DFT results

We ran r²SCAN on Sn$_{3}$S$_{2}$I$_{2}$ (C2/m) and found that its unit cell volume is 485.5 Å³ and its number of formula units Z is 2. We ran r²SCAN on intermetallic MgPd$_{5}$Zn$_{2}$ (I4/mmm) and found that its cell volume V is 233.4 Å³ and its number of atoms in the cell is 16. When NaClO3 (P213) is calculated with r²SCAN, the volume of the unit cell is 281.8 Å³ and the number of atoms in the cell is 20. We ran PBE on ScIn$_{3}$Ga$_{2}$Al$_{2}$O$_{12}$ (R3) and found that its volume of the unit cell (hexagonal axes) is 655.1 Å³, its number of atoms in the cell is 60 and its volume per atom is 10.92 Å³. We ran TPSS on In$_{4}$CO$_{4}$ (Cmc2$_{1}$) and found that its unit-cell volume is 689.5 Å³ and its number of atoms in the cell is 36. When cristobalite-type BAsO4 (I-4) is calculated with r2SCAN+rVV10, the unit cell volume is 134.0 Å³ and the number of atoms in the cell is 12. We ran MACE-MPA-0 (machine-learned potential) on strontium zirconium niobium oxide (SrZrNb$_{2}$O$_{8}$) (C2) and found that its unit cell volume (Z = 2) is 309.7 Å³ and its volume per atom is 12.90 Å³. We ran AM05 on Nb$_{4}$VC$_{2}$N$_{3}$ (P-6m2) and found that its conventional cell volume (Z = 1) is 104.1 Å³ and its volume per atom is 10.41 Å³. When CuZr2As3 (P-4m2) is calculated with r2SCAN+SOC, the cell volume V (Z = 1) is 110.7 Å³. When Na2Bi2O2SSe (P4mm) is calculated with BEEF-vdW, the cell volume (8 atoms) is 160.6 Å³. When rubidium gold copper oxide (Rb$_{2}$AuCuO$_{4}$) (Amm2) is calculated with PBEsol, the conventional cell volume (16 atoms) is 328.2 Å³. We ran r²SCAN on intermetallic CaSc$_{5}$ (Cm) and found that its cell volume V is 323.5 Å³ and its number of atoms in the cell is 12. We ran optPBE-vdW on Mo2STe3 (P-3m1) and found that its unit cell volume is 296.8 Å³ and its number of atoms in the cell is 12. We ran r2SCAN+rVV10 on lithium cadmium iodide (Li$_{2}$CdI$_{4}$) (I-42m) and found that its unit-cell volume is 499.9 Å³ and its number of formula units Z is 2. When Ag$_{2}$ZnSiTe$_{4}$ (I-4) is calculated with HSE06+D3, the unit-cell volume (16 atoms) is 455.2 Å³. When Sr$_{2}$InSbO$_{6}$ (Fm-3m) is calculated with r²SCAN, the volume of the unit cell is 540.4 Å³ and the number of formula units Z is 4.